First-principles data

Within r2SCAN+U, monoclinic NbCoBaO₅ in No. 15 is found to have a field gradient Vzz (Ba) of 17.6 ×10²¹ V/m², a field gradient's asymmetry (Ba) of 0.06, a quadrupole coupling size (Ba) of 100 MHz, a highest NQR line (Ba) of 50.3 MHz, a field gradient Vzz (Co) of -14.4 ×10²¹ V/m² and a field gradient's asymmetry (Co) of 0.62.